According to r2SCAN meta-GGA, LaRhAl2 (Cmcm) has an interband ε2 (3 eV) of 13 and an interband ε2 (5 eV) of 7.1.
At the r2SCAN meta-GGA level, ScPd3Ga3 (R-3) shows a quadrupole coupling size (Pd) of 84.0 MHz, a highest NQR line (Pd) of 24.8 MHz, a field gradient Vzz (Ga) of 6.53 ×10²¹ V/m², a field gradient's asymmetry (Ga) of 0.23, a quadrupole coupling size (Ga) of 27.0 MHz and a highest NQR line (Ga) of 13.6 MHz.
At the r2SCAN meta-GGA level, MoCoIr2 (Amm2) shows an elastic constant (C44) of 185 GPa, an elastic constant (C55) of 140 GPa and an elastic constant (C66) of 134 GPa.
At the r2SCAN meta-GGA level, rubidium hexafluoridobromate(V) (R-3m) shows a mean Bader basin volume (Rb) of 25.4 Å³, a mean Bader basin volume (Br) of 9.1 Å³ and a mean Bader basin volume (F) of 16.2 Å³.